Calculated properties

With PET-OMAD-S (machine-learned potential), we obtain for As<sub>2</sub>BeK<sub>2</sub>Rb<sub>2</sub> (space group R-3m, No. 166) a volume of the unit cell (hexagonal axes, Z = 3) of 746.9 Å³.
With MEAM (force field), we obtain for α-Ti (space group P6<sub>3</sub>/mmc, No. 194) a volume of the unit cell of 35.22 Å³ and a number of atoms in the cell of 2.
Calculations on MnN<sub>5</sub>Zr<sub>3</sub> (space group C2/m, No. 12) with r2SCAN yield a volume of the unit cell of 479.2 Å³ and a number of formula units Z of 4.
Calculations on CoGdSi (space group P4/nmm, No. 129) with r2SCAN yield a volume of the unit cell of 106.2 Å³, a number of atoms in the cell of 6 and a volume per atom of 17.70 Å³.
With r2SCAN, we obtain for tetragonal intermetallic MgHfRh4Zn2 (space group P4/mmm) a volume of the unit cell (8 atoms) of 116.0 Å³.
Calculations on AsGa (space group I4mm, No. 107) with HISS yield a volume of the unit cell (4 atoms) of 79.90 Å³.
With r2SCAN, we obtain for CLa<sub>6</sub>O<sub>5</sub> (space group C2/m, No. 12) a volume of the unit cell (Z = 2) of 425.0 Å³ and a volume per atom of 17.71 Å³.
Calculations on BrCl<sub>5</sub>Fr<sub>2</sub>Mn<sub>2</sub> (space group Amm2, No. 38) with HSE06 (remark: not the ground state) yield a volume of the unit cell of 638.1 Å³ and a number of formula units Z of 2.
Calculations on AuGaO<sub>2</sub> (space group R-3m, No. 166) with HSE06+D3 yield a volume of the unit cell (hexagonal axes) of 140.8 Å³ and a number of formula units Z of 3.
Calculations on cubic Laves phase Co<sub>2</sub>Ta with r2SCAN+rVV10 yield a volume of the unit cell of 305.3 Å³ and a number of formula units Z of 8.
Calculations on Mn2AsBr (space group P-3m1) with r2SCAN+U+rVV10 yield a volume of the unit cell (8 atoms) of 181.1 Å³.
With optPBE-vdW, we obtain for Ag<sub>3</sub>O<sub>4</sub>V (space group P-43m, No. 215) a volume of the unit cell of 126.9 Å³ and a number of formula units Z of 1.
Calculations on Ta3NbO10 (space group Pm) with MACE-MPA-0 (machine-learned potential) yield a volume of the unit cell of 244.5 Å³, a number of formula units Z of 1 and a volume per atom of 17.46 Å³.
With LAK, we obtain for C<sub>2</sub>NbTa (space group P-6m2, No. 187) a volume of the unit cell of 46.04 Å³, a number of atoms in the cell of 4 and a volume per atom of 11.51 Å³.
Calculations on Ag<sub>4</sub>O<sub>4</sub>STe (space group P2<sub>1</sub>3, No. 198) with r2SCAN yield a volume of the unit cell (40 atoms) of 668.0 Å³.
With r2SCAN, we obtain for rutile WO2 (space group P42/mnm) a volume of the unit cell of 65.93 Å³ and a number of formula units Z of 2.
With PBE, we obtain for AsTa (space group F-43m, No. 216) a volume of the unit cell (8 atoms) of 195.7 Å³ and a volume per atom of 24.47 Å³.
Calculations on BaCa<sub>2</sub>S<sub>8</sub>Sr (space group P422, No. 89) with SevenNet-l3i5 (machine-learned potential) yield a volume of the unit cell (12 atoms) of 283.5 Å³.
Calculations on AsV (space group P6<sub>3</sub>/mmc, No. 194) with PBE yield a volume of the unit cell of 61.08 Å³ and a number of formula units Z of 2.
Calculations on CoCuO<sub>3</sub> (space group R-3, No. 148) with r2SCAN yield a volume of the unit cell (hexagonal axes, 30 atoms) of 268.2 Å³.
With r2SCAN+D4, we obtain for C6N4Cl4 (space group C2/m) a volume of the unit cell of 450.0 Å³, a number of atoms in the cell of 28 and a volume per atom of 16.07 Å³.
Calculations on ZrZn (space group Pnma) with HSE06 yield a volume of the unit cell of 150.8 Å³ and a number of atoms in the cell of 8.
With r2SCAN, we obtain for CuBe3AlO5 (space group R3m) a volume of the unit cell (hexagonal axes) of 240.0 Å³ and a number of atoms in the cell of 30.
Calculations on CsCl-type CuY with PBE yield a volume of the unit cell of 41.92 Å³, a number of atoms in the cell of 2 and a volume per atom of 20.96 Å³.
Calculations on BaSn<sub>2</sub> (space group P6<sub>3</sub>/mmc, No. 194) with r2SCAN yield a volume of the unit cell (Z = 4) of 382.7 Å³.
With r2SCAN+rVV10, we obtain for K2InAlTe4 (space group I-42m) a volume of the unit cell of 526.2 Å³ and a number of formula units Z of 2.
Calculations on Be<sub>3</sub>P<sub>4</sub>SeSn<sub>2</sub> (space group P1, No. 1) with r2SCAN yield a volume of the unit cell (10 atoms) of 194.3 Å³.
With PBEsol, we obtain for Cs<sub>2</sub>LiS<sub>4</sub>V (space group Fddd, No. 70) a volume of the unit cell (64 atoms) of 1910 Å³.
Calculations on AlCu<sub>4</sub>Sc<sub>5</sub> (space group P4/mmm, No. 123) with r2SCAN yield a volume of the unit cell of 174.6 Å³ and a number of formula units Z of 1.
With PBEsol, we obtain for MnGeO3 (space group R3c) a volume of the unit cell (hexagonal axes) of 298.2 Å³, a number of formula units Z of 6 and a volume per atom of 9.941 Å³.
Calculations on GeO<sub>3</sub>Sn (space group Pm-3m, No. 221) with PBEsol yield a volume of the unit cell (5 atoms) of 63.96 Å³.
Calculations on AlPS<sub>4</sub> (space group P-42c, No. 112) with r2SCAN+rVV10 yield a volume of the unit cell of 316.7 Å³, a number of atoms in the cell of 12 and a volume per atom of 26.39 Å³.